First-principles data

[r2SCAN meta-GGA] Y3ZnSi3 (Imm2): nearest-neighbour Zn–Si distance = 2.34 angstrom, smallest silicon–silicon separation d_min = 2.42 angstrom, nearest-neighbour Y–Si distance = 2.96 angstrom
[r2SCAN+rVV10] Rb2US2Br2 (I4/mmm): nearest-neighbour U–S distance = 2.63 angstrom, nearest-neighbour U–Br distance = 2.91 angstrom, nearest-neighbour Rb–Br distance = 3.41 angstrom
[r2SCAN meta-GGA] Li2CaP2O7 (R32): nearest-neighbour P–O distance = 1.52 angstrom, nearest-neighbour Li–O distance = 1.86 angstrom, nearest-neighbour Ca–O distance = 2.38 angstrom
[r2SCAN+rVV10] Ra2TeSe (R-3m): nearest-neighbour Ra–Se distance = 3.44 angstrom, nearest-neighbour Ra–Te distance = 3.57 angstrom
[r2SCAN meta-GGA] Zr3Co2NiAl3 (P-62m): nearest-neighbour Ni–Al distance = 2.42 angstrom, nearest-neighbour Co–Al distance = 2.66 angstrom, nearest-neighbour Zr–Co distance = 2.70 angstrom
[r2SCAN+rVV10] C40H20F8N4O8 (P-1): nearest-neighbour H–N distance = 1.04 angstrom, nearest-neighbour H–O distance = 1.06 angstrom, nearest-neighbour C–H distance = 1.08 angstrom, nearest-neighbour C–O distance = 1.22 angstrom, nearest-neighbour C–N distance = 1.32 angstrom, nearest-neighbour C–F distance = 1.33 angstrom
[r2SCAN meta-GGA] Ba8W3Re2O24 (R-3m): nearest-neighbour W–O distance = 1.77 angstrom, nearest-neighbour Re–O distance = 1.82 angstrom, nearest-neighbour Ba–O distance = 2.54 angstrom
[r2SCAN+rVV10] Ca3HgI8 (R-3m): nearest-neighbour Hg–I distance = 3.06 angstrom, nearest-neighbour Ca–I distance = 3.11 angstrom